Computed values

Crystal  Space group  System  Method  Remark  Result
strontium metaniobate (101)/cadmium diarsenide (110) heterojunction  -  -  r²SCAN+rVV10 with HSE06 band edges  -  E_v(SrNb₂O₆) - E_v(CdAs₂) -3.72 eV; E_c(SrNb₂O₆) - E_c(CdAs₂) -0.118 eV
tetragonal Ga₂SbBi  P-4m2, no. 115  -  PET-OMAD-S (machine-learned potential)  -  Hill shear modulus 20.76 GPa; aggregate Young's modulus Y (VRH) 53.64 GPa; C11 74.79 GPa; C12 19.46 GPa; C13 34.21 GPa; C33 61.42 GPa
monoclinic MnNa₃Cl₆  P2₁/c, no. 14  -  HSE06  -  size of the largest magnetic moment inside any manganese atomic sphere 3.76 μ_B
tetragonal Au₈WNb  P4/m, no. 83  -  PBEsol  doubtful: two programs disagree under PBEsol  index of refraction at 589 nm 3.798; index of refraction at 193 nm 1.325; imaginary part of the refractive index at 193 nm 2.106
orthorhombic C₆H₈BKN₄  Cmc2₁, no. 36  -  r²SCAN+rVV10  -  K/G 2.02; longitudinal sound velocity v_L 3.63 km s⁻¹; v_t 1.99 km s⁻¹; mean acoustic wave velocity 2.21 km s⁻¹; Debye temperature θ_D 302 K; glass limit of κ_lat 0.89 W/m·K
monoclinic Sn₄Fe₂Sc₃  C2/m, no. 12  119Sn Mössbauer spectrum  r2SCAN  -  mean IS (vs. CaSnO₃ or SnO₂) 1.87 mm/s
tetragonal mercury chromite  I4₁/amd, no. 141  -3% (100) biaxial strain  HLE17  -  total magnetic moment per atom 0.00 μB per atom
InGa4Sb5  R3m  -  r²SCAN+rVV10  -  DOS effective mass m_d* of the conduction band 0.020 m₀; effective DOS N_c (T = 300 K) 7.3e+16 cm⁻³; energy of the next conduction band above the lowest one 0.14 eV; hole mass 0.36 m₀; m*_DOS,h 0.81 m₀; VB effective density of states at 300 K 1.8e+19 cm⁻³